First-principles data

[DFT (r2SCAN)] orthorhombic CaPd2Sr (Amm2): elastic stiffness constant C44 = 21.5 GPa, elastic stiffness constant C55 = 28.5 GPa, elastic stiffness constant C66 = 26.9 GPa
[DFT (r2SCAN)] orthorhombic Mg2Pd3Pt (Cmmm): elastic stiffness constant C44 = 61.6 GPa, elastic stiffness constant C55 = 83.5 GPa, elastic stiffness constant C66 = 74.5 GPa
[DFT (r2SCAN)] TlBi2O4Br (P4/mmm): elastic stiffness constant C11 = 148 GPa, elastic stiffness constant C12 = 95.6 GPa, elastic stiffness constant C13 = 32.9 GPa, elastic stiffness constant C33 = 82.4 GPa, elastic stiffness constant C44 = 4.5 GPa, elastic stiffness constant C66 = 79.8 GPa
[DFT (r2SCAN)] tetragonal Ba2Sr2Zn (I4/mmm): elastic stiffness constant C11 = 29.6 GPa, elastic stiffness constant C12 = 5.4 GPa, elastic stiffness constant C13 = 8.3 GPa, elastic stiffness constant C33 = 22.4 GPa, elastic stiffness constant C44 = 9.4 GPa, elastic stiffness constant C66 = 6.0 GPa
[DFT (r2SCAN)] orthorhombic BH4NaO4 (P2_12_12_1): elastic stiffness constant C11 = 48.2 GPa, elastic stiffness constant C12 = 24.0 GPa, elastic stiffness constant C13 = 26.0 GPa, elastic stiffness constant C22 = 57.5 GPa, elastic stiffness constant C23 = 30.6 GPa, elastic stiffness constant C33 = 91.6 GPa
[DFT (r2SCAN)] monoclinic As4Hf2Ni2Pd2Ti (Pm): elastic stiffness constant C44 = 64.8 GPa, elastic stiffness constant C55 = 60.4 GPa, elastic stiffness constant C66 = 71.1 GPa, elastic stiffness constant C15 = 1.1 GPa, elastic stiffness constant C25 = -1.1 GPa, elastic stiffness constant C35 = -8.8 GPa
[DFT (r2SCAN)] tetragonal Co2NbNi (P4/mmm): elastic stiffness constant C11 = 376 GPa, elastic stiffness constant C12 = 159 GPa, elastic stiffness constant C13 = 176 GPa, elastic stiffness constant C33 = 336 GPa, elastic stiffness constant C44 = 162 GPa, elastic stiffness constant C66 = 154 GPa
[DFT (r2SCAN)] Tb3Ni13B2 (P6/mmm): elastic stiffness constant C11 = 276 GPa, elastic stiffness constant C12 = 111 GPa, elastic stiffness constant C13 = 111 GPa, elastic stiffness constant C33 = 320 GPa, elastic stiffness constant C44 = 76.4 GPa
[DFT (r2SCAN)] orthorhombic AsHNa4O5 (Pnma): elastic stiffness constant C11 = 78.2 GPa, elastic stiffness constant C12 = 32.0 GPa, elastic stiffness constant C13 = 29.6 GPa, elastic stiffness constant C22 = 107 GPa, elastic stiffness constant C23 = 34.4 GPa, elastic stiffness constant C33 = 89.0 GPa
[DFT (r2SCAN)] tetragonal Al2CrFeIr2Ti2 (P-4m2): elastic stiffness constant C11 = 347 GPa, elastic stiffness constant C12 = 73.4 GPa, elastic stiffness constant C13 = 134 GPa, elastic stiffness constant C33 = 285 GPa, elastic stiffness constant C44 = 138 GPa, elastic stiffness constant C66 = 72.3 GPa
[DFT (r2SCAN)] Cu12Al3Si (P4/mmm): elastic stiffness constant C11 = 192 GPa, elastic stiffness constant C12 = 133 GPa, elastic stiffness constant C13 = 140 GPa, elastic stiffness constant C33 = 186 GPa, elastic stiffness constant C44 = 97.7 GPa, elastic stiffness constant C66 = 97.3 GPa
[r2SCAN+U] monoclinic CaMnO12P3Ti (Cc): elastic stiffness constant C11 = 207 GPa, elastic stiffness constant C12 = 89.0 GPa, elastic stiffness constant C13 = 92.4 GPa, elastic stiffness constant C22 = 190 GPa, elastic stiffness constant C23 = 86.3 GPa, elastic stiffness constant C33 = 203 GPa
[DFT (r2SCAN)] tetragonal Cu2HfZr (P4/mmm): elastic stiffness constant C11 = 177 GPa, elastic stiffness constant C12 = 108 GPa, elastic stiffness constant C13 = 103 GPa, elastic stiffness constant C33 = 180 GPa, elastic stiffness constant C44 = 50.5 GPa, elastic stiffness constant C66 = 52.2 GPa
[DFT (r2SCAN)] monoclinic B4GaNa3O9 (P2_1/m): elastic stiffness constant C46 = -7.0 GPa
[DFT (r2SCAN)] monoclinic C3Nb2Sc2 (C2/m): elastic stiffness constant C44 = 137 GPa, elastic stiffness constant C55 = 125 GPa, elastic stiffness constant C66 = 117 GPa, elastic stiffness constant C15 = 54.6 GPa, elastic stiffness constant C25 = 2.3 GPa, elastic stiffness constant C35 = 44.8 GPa
[DFT (r2SCAN)] Fe4Co3 (R-3m): elastic stiffness constant C11 = 362 GPa, elastic stiffness constant C12 = 128 GPa, elastic stiffness constant C13 = 96.8 GPa, elastic stiffness constant C33 = 400 GPa, elastic stiffness constant C44 = 90.6 GPa, elastic stiffness constant C14 = 31.7 GPa
[DFT (r2SCAN)] orthorhombic Cu3PtY2 (Pmm2): elastic stiffness constant C11 = 111 GPa, elastic stiffness constant C12 = 68.8 GPa, elastic stiffness constant C13 = 68.6 GPa, elastic stiffness constant C22 = 147 GPa, elastic stiffness constant C23 = 120 GPa, elastic stiffness constant C33 = 152 GPa
[r2SCAN+rVV10] BaNpS3 (Pnma): elastic stiffness constant C11 = 98.7 GPa, elastic stiffness constant C12 = 37.2 GPa, elastic stiffness constant C13 = 58.1 GPa, elastic stiffness constant C22 = 116 GPa, elastic stiffness constant C23 = 45.8 GPa, elastic stiffness constant C33 = 85.1 GPa
[r2SCAN+rVV10] MgAl2Te4 (I-4): elastic stiffness constant C11 = 46.1 GPa, elastic stiffness constant C12 = 19.9 GPa, elastic stiffness constant C13 = 27.4 GPa, elastic stiffness constant C33 = 46.5 GPa, elastic stiffness constant C44 = 26.0 GPa, elastic stiffness constant C66 = 21.0 GPa
[DFT (r2SCAN)] monoclinic Si4U2W3 (P2_1/c): elastic stiffness constant C11 = 277 GPa, elastic stiffness constant C12 = 144 GPa, elastic stiffness constant C13 = 105 GPa, elastic stiffness constant C22 = 302 GPa, elastic stiffness constant C23 = 99.1 GPa, elastic stiffness constant C33 = 321 GPa
[r2SCAN+rVV10] monoclinic GeSeTe (P2_1/m): elastic stiffness constant C46 = 17.3 GPa
[r2SCAN+rVV10] Ba2CaLaS4 (P2/m): elastic stiffness constant C11 = 98.3 GPa, elastic stiffness constant C12 = 31.4 GPa, elastic stiffness constant C13 = 44.0 GPa, elastic stiffness constant C22 = 101 GPa, elastic stiffness constant C23 = 44.8 GPa, elastic stiffness constant C33 = 96.4 GPa
[r2SCAN+U] CaLaAgFeO6 (Pc): elastic stiffness constant C44 = 59.2 GPa, elastic stiffness constant C55 = 65.7 GPa, elastic stiffness constant C66 = 38.0 GPa, elastic stiffness constant C15 = -1.1 GPa, elastic stiffness constant C25 = 5.6 GPa, elastic stiffness constant C35 = -20.9 GPa
[DFT (r2SCAN)] Zr6Rh7Al16 (Fm-3m): elastic stiffness constant C44 = 99.9 GPa
[DFT (r2SCAN)] ErPt (Pnma): elastic stiffness constant C11 = 135 GPa, elastic stiffness constant C12 = 104 GPa, elastic stiffness constant C13 = 82.6 GPa, elastic stiffness constant C22 = 171 GPa, elastic stiffness constant C23 = 117 GPa, elastic stiffness constant C33 = 173 GPa
[r2SCAN+rVV10] orthorhombic Te5Zr (Cmcm): elastic stiffness constant C44 = 1.6 GPa, elastic stiffness constant C55 = 34.5 GPa, elastic stiffness constant C66 = 6.3 GPa
[DFT (r2SCAN)] YSc2Au3 (P4/mmm): elastic stiffness constant C11 = 147 GPa, elastic stiffness constant C12 = 89.4 GPa, elastic stiffness constant C13 = 88.6 GPa, elastic stiffness constant C33 = 151 GPa, elastic stiffness constant C44 = 42.2 GPa, elastic stiffness constant C66 = 49.3 GPa
[r2SCAN+rVV10] Ag3VSe4 (P-43m): elastic stiffness constant C11 = 45.0 GPa, elastic stiffness constant C12 = 13.6 GPa, elastic stiffness constant C44 = 4.5 GPa
[DFT (r2SCAN)] monoclinic Al6MgO10 (Cm): elastic stiffness constant C44 = 94.6 GPa, elastic stiffness constant C55 = 91.6 GPa, elastic stiffness constant C66 = 135 GPa, elastic stiffness constant C15 = 36.9 GPa, elastic stiffness constant C25 = -39.7 GPa, elastic stiffness constant C35 = -4.7 GPa
[DFT (r2SCAN)] orthorhombic Ca2MgO3 (Immm): elastic stiffness constant C11 = 250 GPa, elastic stiffness constant C12 = 66.2 GPa, elastic stiffness constant C13 = 64.3 GPa, elastic stiffness constant C22 = 235 GPa, elastic stiffness constant C23 = 69.3 GPa, elastic stiffness constant C33 = 258 GPa
[DFT (r2SCAN)] triclinic Cu2O6RhTe (P-1): elastic stiffness constant C44 = 44.5 GPa, elastic stiffness constant C55 = 49.3 GPa, elastic stiffness constant C66 = 36.9 GPa, elastic stiffness constant C14 = -0.9 GPa, elastic stiffness constant C15 = 1.0 GPa, elastic stiffness constant C16 = -14.9 GPa
[DFT (r2SCAN)] hexagonal AlB2 (P6/mmm): elastic stiffness constant C11 = 590 GPa, elastic stiffness constant C12 = 96.3 GPa, elastic stiffness constant C13 = 5.9 GPa, elastic stiffness constant C33 = 402 GPa, elastic stiffness constant C44 = 43.2 GPa